Computed values

Formula	Symmetry	Case	Theory	50% quantile of the κ_L-weighted phonon frequency distribution for a 100 nm grain size [cm⁻¹]	90% quantile of the κ_L-weighted phonon frequency distribution for a 100 nm grain size [cm⁻¹]
Cu2ZnSiTe2Se2	Fmm2	at 300 K	DFT-r2SCAN	45	90
Al1 Ba2 Sc1 Se5	Cmc2₁, No. 36	300 K	r2SCAN+rVV10	49	139
Ca2 Fe1 N2	C2/m, No. 12	300 K	DFT-r2SCAN	101	212
rhombohedral PrZnPO	-	600 K	DFT-r2SCAN	74	138
Al1 Cd1 Gd3 S7	P6₃, No. 173	600 K	DFT-r2SCAN	35	104
La1 N5 Si3	P2₁2₁2₁, No. 19	300 K	DFT-r2SCAN	100	417
AgPtIrO6	P-31c	at 300 K	DFT-r2SCAN	72	157
La1 O2 Rb1	R-3m, No. 166	300 K	DFT-r2SCAN	86	189
Ba3Mn2ScO9	P63/mmc	at 300 K	r2SCAN+U	66	232
beta-ZrNI	-	300 K	r2SCAN+rVV10	83	164
Be1 In1 La3 S7	P6₃, No. 173	600 K	DFT-r2SCAN	37	128
MgSnN2	Pna21	at 300 K	DFT-r2SCAN	96	251
Sn1 Sr1 Te2	R-3m, No. 166	300 K	r2SCAN+rVV10	52	89
P2 Se1	P2₁/m, No. 11	300 K	r2SCAN+rVV10	96	216
B2 Cs2 Li1 Nd1 O6	Pbcm, No. 57	300 K	DFT-r2SCAN	46	281
In1 Pd2	Pnma, No. 62	300 K	DFT-r2SCAN	59	136